Simulation summary

Ti3Ir2Au3 [P-62m, no. 189] by r2SCAN meta-GGA → interband ε2 at 0.5 eV 70, interband ε2 at 0.75 eV 47, interband ε2 at 1 eV 39, interband ε2 at 1.25 eV 34, interband ε2 at 1.5 eV 28, interband ε2 at 2 eV 25
HfCu4Si2 [P4_2/mnm, no. 136] by r2SCAN meta-GGA → interband ε2 at 0.5 eV 63, interband ε2 at 0.75 eV 47, interband ε2 at 1 eV 37, interband ε2 at 1.25 eV 30, interband ε2 at 1.5 eV 20, interband ε2 at 2 eV 15
WFe4Zn [F-43m] by r2SCAN meta-GGA → interband ε2 at 3 eV 21, interband ε2 at 5 eV 12
PtAu5Zn6 [Immm, no. 71] by r2SCAN meta-GGA → interband ε2 at 3 eV 11, interband ε2 at 5 eV 4.7
ZnGa6Al [Amm2] by r2SCAN meta-GGA → interband ε2 at 3 eV 12, interband ε2 at 5 eV 1.8
Gd3ZrO [Pm-3m, no. 221] by r2SCAN meta-GGA → interband ε2 at 0.5 eV 68, interband ε2 at 0.75 eV 41, interband ε2 at 1 eV 33, interband ε2 at 1.25 eV 31, interband ε2 at 1.5 eV 24, interband ε2 at 2 eV 18
TcAuAl2 [P4/mmm] by r2SCAN meta-GGA → interband ε2 at 0.5 eV 15, interband ε2 at 0.75 eV 13, interband ε2 at 1 eV 12, interband ε2 at 1.25 eV 10, interband ε2 at 1.5 eV 14, interband ε2 at 2 eV 17
Nb2CoZn3 [P6_3/mmc, no. 194] by r2SCAN meta-GGA → interband ε2 at 0.5 eV 72, interband ε2 at 0.75 eV 52, interband ε2 at 1 eV 43, interband ε2 at 1.25 eV 36, interband ε2 at 1.5 eV 30, interband ε2 at 2 eV 23